Simulation summary

[r2SCAN+rVV10] CuPtS2 in Pnnm: total spin moment = 0.00 μB per formula unit
[PBE] Mo9NiSi6 in I-42m: total spin moment = 0.00 μB per formula unit
[r2SCAN] Ga7OsTa8F48 in P1 (remark: the magnetic order is undecided): total spin moment = 3.00 μB per formula unit
[PBE] BaTa2O6 in P-62c: total spin moment = 0.00 μB per formula unit
[r2SCAN+rVV10] Rb2Sr(SeO3)2 in R-3m: total spin moment = 0.00 μB per formula unit
[r2SCAN] ZrSi in Cmmm: total spin moment = 0.00 μB per formula unit
[r2SCAN+rVV10] Ba3Sr6In2As6Te3 in Aem2: total spin moment = 0.00 μB per formula unit
[r2SCAN] Pt2B in Pnnm: total spin moment = 0.00 μB per formula unit
[HSE06] BaLaMgTaO6 in I-4: total spin moment = 0.00 μB per formula unit
[r2SCAN+rVV10] CdBeS2 in I-42d: total spin moment = 0.00 μB per formula unit
[AM05] Na7Co2O6 in C2/c (remark: in its own antiferromagnetic order): total spin moment = 0.00 μB per formula unit
[r2SCAN+rVV10] Rb2ZrO3 in C2/m: total spin moment = 0.00 μB per formula unit
[r2SCAN] SrRu2O6 in P-31m: total spin moment = 0.00 μB per formula unit
[HSE06] Sc4Ru3Fe in I4/mmm (remark: other calculations of this phase find no net moment): total spin moment = 2.38 μB per formula unit
[HSE06] Fe2CoPt3 in P2/m (remark: another spin order may be lower): total spin moment = 10.14 μB per formula unit
[r2SCAN] CrCu5P in P4/mmm (remark: not the ground state): total spin moment = 4.34 μB per formula unit
[r2SCAN] La2InO2 in I4/mmm: total spin moment = 0.00 μB per formula unit
[r2SCAN] Rh3Fe in P6_3/mmc (remark: other calculations of this phase find no net moment): total spin moment = 4.21 μB per formula unit
[r2SCAN+rVV10] KNdSiS4 in P2_1 (remark: 4f moments left out): total spin moment = 0.00 μB per formula unit
[r2SCAN] orthorhombic GdScO3: total spin moment = 0.00 μB per formula unit
[r2SCAN] CaAgPb2O6 in Cmmm: total spin moment = 0.00 μB per formula unit
[r2SCAN] Li9Mg8Ni2 in Cmmm: total spin moment = 0.00 μB per formula unit
[PBEsol] Co4PtFe4 in I4/mmm (remark: another spin order may be lower): total spin moment = 16.90 μB per formula unit
[revTPSS] Y15Ag16GaSe32 in P1: total spin moment = 0.00 μB per formula unit
[r2SCAN+D4] dimorphite (As4S3) in Pnma: total spin moment = 0.00 μB per formula unit
[r2SCAN] Pb4Hf3TiO12 in Pc: total spin moment = 0.00 μB per formula unit
[r2SCAN] FeNO4 in Cmcm: total spin moment = 0.00 μB per formula unit
[r2SCAN] CsGaPo2 in C2/c: total spin moment = 0.00 μB per formula unit
[r2SCAN] ZnAuF3 in Pbca: total spin moment = 0.00 μB per formula unit
[HSE06] HgZn6O7 in P6_3: total spin moment = 0.00 μB per formula unit
[r2SCAN] SrPbS2 in P4/nmm: total spin moment = 0.00 μB per formula unit
[r2SCAN] Ta2VPd9 in P4/mmm (remark: other calculations of this phase find no net moment): total spin moment = 3.15 μB per formula unit